Calculated properties

We ran r2SCAN+U on FeMgNiO₉P₂ (space group Pnma, orthorhombic) and found that its field gradient Vzz (Mg) is 0.75 ×10²¹ V/m², its field gradient's asymmetry (Mg) is 0.76, its quadrupole coupling size (Mg) is 3.63 MHz, its highest NQR line (Mg) is 0.999 MHz, its field gradient Vzz (Ni) is 4.38 ×10²¹ V/m² and its field gradient's asymmetry (Ni) is 0.54.
When Ca₂CuNi₃P₄ (space group P-4m2, tetragonal) is calculated with r²SCAN, the field gradient Vzz (Ca) is 0.71 ×10²¹ V/m², the field gradient's asymmetry (Ca) is 0.40, the quadrupole coupling size (Ca) is 0.700 MHz, the highest NQR line (Ca) is 0.148 MHz, the field gradient Vzz (Cu) is 0.19 ×10²¹ V/m² and the field gradient's asymmetry (Cu) is 0.00.
We ran r²SCAN on Ti4W2In3C3 (space group C2/c) and found that its field gradient Vzz (W) is 8.84 ×10²¹ V/m² and its field gradient's asymmetry (W) is 0.36.
When MgRh₃Sb₃V₂ (space group Cc, monoclinic) is calculated with r²SCAN, the field gradient Vzz (Mg) is -0.27 ×10²¹ V/m², the field gradient's asymmetry (Mg) is 0.56, the quadrupole coupling size (Mg) is 1.28 MHz and the highest NQR line (Mg) is 0.364 MHz.
We ran r²SCAN on SrHf2Pt2 (space group I4/mmm) and found that its field gradient Vzz (Sr) is 4.19 ×10²¹ V/m², its field gradient's asymmetry (Sr) is 0.00, its quadrupole coupling size (Sr) is 30.9 MHz, its highest NQR line (Sr) is 5.15 MHz and its field gradient's asymmetry (Hf) is 0.00.
We ran r²SCAN on Au₆Ba₂CuSn (space group C2/m, monoclinic) and found that its field gradient Vzz (Ba) is 2.04 ×10²¹ V/m², its field gradient's asymmetry (Ba) is 0.29, its quadrupole coupling size (Ba) is 11.6 MHz, its highest NQR line (Ba) is 5.90 MHz, its field gradient Vzz (Cu) is -3.44 ×10²¹ V/m² and its field gradient's asymmetry (Cu) is 0.22.
When Ga₄Mg₄Sr₅ (space group I4/m, tetragonal) is calculated with r²SCAN, the field gradient Vzz (Mg) is 1.19 ×10²¹ V/m², the field gradient's asymmetry (Mg) is 0.00, the quadrupole coupling size (Mg) is 5.72 MHz and the highest NQR line (Mg) is 1.72 MHz.
When ordered KCd₀.₅Zn₀.₅Cl₃ (space group R-3, rhombohedral) is calculated with r2SCAN+rVV10, the field gradient Vzz (K) is 0.98 ×10²¹ V/m², the field gradient's asymmetry (K) is 0.00, the quadrupole coupling size (K) is 1.43 MHz, the highest NQR line (K) is 0.713 MHz, the field gradient Vzz (Cd) is 1.29 ×10²¹ V/m² and the field gradient's asymmetry (Cd) is 0.00.
When GaPO4 (space group R-3) is calculated with r²SCAN, the field gradient Vzz (Ga) is 1.67 ×10²¹ V/m², the field gradient's asymmetry (Ga) is 0.71, the quadrupole coupling size (Ga) is 6.89 MHz, the highest NQR line (Ga) is 3.72 MHz, the field gradient Vzz (P) is 0.75 ×10²¹ V/m² and the field gradient's asymmetry (P) is 0.50.
When C₂ScSn₂Ti₃ (space group P3m1, trigonal) is calculated with r²SCAN, the field gradient Vzz (Sc) is 1.68 ×10²¹ V/m², the field gradient's asymmetry (Sc) is 0.00, the quadrupole coupling size (Sc) is 8.93 MHz and the highest NQR line (Sc) is 1.91 MHz.
We ran r²SCAN on Ca₂O₆ScTa (space group P2₁/m, monoclinic) and found that its field gradient Vzz (Sc) is -5.17 ×10²¹ V/m², its field gradient's asymmetry (Sc) is 0.14, its quadrupole coupling size (Sc) is 27.5 MHz, its highest NQR line (Sc) is 5.89 MHz, its field gradient Vzz (Ta) is 26.6 ×10²¹ V/m² and its field gradient's asymmetry (Ta) is 0.16.
When CrNi (space group P4/mmm) is calculated with r²SCAN, the field gradient Vzz (Cr) is -1.31 ×10²¹ V/m², the field gradient's asymmetry (Cr) is 0.00, the quadrupole coupling size (Cr) is 4.74 MHz, the highest NQR line (Cr) is 2.37 MHz, the field gradient Vzz (Ni) is -0.79 ×10²¹ V/m² and the field gradient's asymmetry (Ni) is 0.09.
When F₄La₂Se (space group R-3m, rhombohedral) is calculated with r²SCAN, the field gradient Vzz (La) is 6.46 ×10²¹ V/m², the field gradient's asymmetry (La) is 0.00, the quadrupole coupling size (La) is 32.2 MHz, the highest NQR line (La) is 6.89 MHz, the field gradient Vzz (Se) is -1.07 ×10²¹ V/m² and the field gradient's asymmetry (Se) is 0.00.
We ran r²SCAN on Zr-umbite (K₂ZrSi₃O₉·H₂O) and found that its field gradient Vzz (Zr) is -2.15 ×10²¹ V/m², its field gradient's asymmetry (Zr) is 0.66, its quadrupole coupling size (Zr) is 9.16 MHz and its highest NQR line (Zr) is 2.57 MHz.
We ran r²SCAN on LiO₆Sr₃Tc (space group R-3c, rhombohedral) and found that its field gradient Vzz (Li) is -0.121 ×10²¹ V/m², its field gradient's asymmetry (Li) is 0.36, its quadrupole coupling size (Li) is 0.117 MHz, its highest NQR line (Li) is 0.060 MHz, its field gradient Vzz (Sr) is -5.07 ×10²¹ V/m² and its field gradient's asymmetry (Sr) is 0.84.
We ran r²SCAN on AlHf₄Sn (space group I422, tetragonal) and found that its field gradient Vzz (Hf) is -10.6 ×10²¹ V/m², its field gradient's asymmetry (Hf) is 0.07, its quadrupole coupling size (Hf) is 863 MHz, its highest NQR line (Hf) is 185 MHz, its field gradient Vzz (Al) is 2.65 ×10²¹ V/m² and its field gradient's asymmetry (Al) is 0.00.
We ran r²SCAN on BiSbO4 (space group P21/c) and found that its field gradient Vzz (Bi) is 29.3 ×10²¹ V/m², its field gradient's asymmetry (Bi) is 0.50, its quadrupole coupling size (Bi) is 299 MHz, its highest NQR line (Bi) is 48.8 MHz, its field gradient Vzz (Sb) is -16.9 ×10²¹ V/m² and its field gradient's asymmetry (Sb) is 0.15.
When Bi₂PdSc₆ (space group P-62m, hexagonal) is calculated with r²SCAN, the field gradient Vzz (Pd) is 11.7 ×10²¹ V/m², the field gradient's asymmetry (Pd) is 0.00, the quadrupole coupling size (Pd) is 187 MHz, the highest NQR line (Pd) is 56.1 MHz, the field gradient Vzz (Bi) is -2.01 ×10²¹ V/m² and the field gradient's asymmetry (Bi) is 0.00.
We ran r²SCAN on CCoSc (space group C2/m, monoclinic) and found that its field gradient Vzz (Sc) is 1.65 ×10²¹ V/m², its field gradient's asymmetry (Sc) is 0.83, its quadrupole coupling size (Sc) is 8.79 MHz, its highest NQR line (Sc) is 1.75 MHz, its field gradient Vzz (Co) is -3.79 ×10²¹ V/m² and its field gradient's asymmetry (Co) is 0.78.
We ran r²SCAN on Br₄F₄SnSr₃ (space group P4mm, tetragonal) and found that its field gradient Vzz (Sn) is 3.54 ×10²¹ V/m² and its field gradient's asymmetry (Sn) is 0.00.
When Ge₄La₂Pd₃Zn (space group P-4m2, tetragonal) is calculated with r²SCAN, the field gradient Vzz (La) is 5.27 ×10²¹ V/m², the field gradient's asymmetry (La) is 0.49, the quadrupole coupling size (La) is 26.3 MHz, the highest NQR line (La) is 5.49 MHz, the field gradient Vzz (Zn) is -2.13 ×10²¹ V/m² and the field gradient's asymmetry (Zn) is 0.00.
We ran r2SCAN+rVV10 on C10H9BrO3 (space group P21) and found that its field gradient Vzz (Br) is 74.6 ×10²¹ V/m², its field gradient's asymmetry (Br) is 0.05, its quadrupole coupling size (Br) is 557 MHz and its highest NQR line (Br) is 278 MHz.
When Zr2Ni3CuIn2 (space group P3m1) is calculated with r²SCAN, the field gradient Vzz (Cu) is -2.75 ×10²¹ V/m², the field gradient's asymmetry (Cu) is 0.00, the quadrupole coupling size (Cu) is 14.6 MHz and the highest NQR line (Cu) is 7.30 MHz.
We ran r²SCAN on GeMg₂SrZn (space group I4mm, tetragonal) and found that its field gradient Vzz (Ge) is 3.42 ×10²¹ V/m², its field gradient's asymmetry (Ge) is 0.00, its quadrupole coupling size (Ge) is 16.2 MHz and its highest NQR line (Ge) is 2.70 MHz.